[r2SCAN+rVV10] tetragonal CZTSe(001) with a monoclinic cobalt monogermanide (001) overlayer: minimum distance across the interface d_min = 2.32 Å
[r2SCAN+rVV10] P63/m Ti3Se4(10-10) on Immm Sr2PdO3(001): minimum distance across the interface d_min = 1.80 Å, interface dipole (ID) = 1.35 eV